Simulation summary

## WTeSe (No. 186)
r2SCAN meta-GGA results
total magnetic moment: 0.00 μB per formula unit

## Ir₃Ni₃Mo₂ (No. 187)
r2SCAN meta-GGA results
total magnetic moment: 0.39 μB per formula unit

## Y2FeC (C2/m)
r2SCAN meta-GGA results
remark: the magnetic order is undecided
total magnetic moment: 2.01 μB per formula unit

## V2Mn2C3 (C2/m)
DFT (PBEsol) results
remark: another spin order may be lower
total magnetic moment: 1.50 μB per formula unit

## K2MnVO5 (Ima2)
r²SCAN+U results
total magnetic moment: 0.00 μB per formula unit

## CuNbO₅C (No. 4)
r²SCAN+rVV10 results
total magnetic moment: 0.00 μB per formula unit

## K8Ba8IrNb7S32 (Pm)
r2SCAN meta-GGA results
total magnetic moment: 0.00 μB per formula unit

## TlCuPu2Se4 (Cmcm)
r²SCAN+rVV10 results
total magnetic moment: 0.00 μB per formula unit

## CsBa₃CN₅F₄ (No. 18)
r²SCAN+rVV10 results
total magnetic moment: 0.00 μB per formula unit

## K2WTcO6 (Fm-3m)
r²SCAN+rVV10 results
total magnetic moment: 0.00 μB per formula unit

## Ir₉MnV₂ (No. 123)
r2SCAN meta-GGA results
remark: not the ground state
total magnetic moment: 3.37 μB per formula unit

## Co₂Ta (No. 227)
HSE06 hybrid DFT results
total magnetic moment: 2.16 μB per formula unit

## Pt₂FeMn (No. 119)
r²SCAN+rVV10 results
remark: another spin order may be lower
total magnetic moment: 0.60 μB per formula unit

## MnScGe (No. 139)
HSE06 hybrid DFT results
remark: doubtful: the cells may be in different spin or electronic states, so their differences needn't come from the stated change; another spin order may be lower
total magnetic moment: 3.47 μB per formula unit

## Mo₇TeO₂₄ (No. 1)
r2SCAN meta-GGA results
total magnetic moment: 0.00 μB per formula unit

## CoLaAs₂ (No. 129)
WC results
total magnetic moment: 0.30 μB per formula unit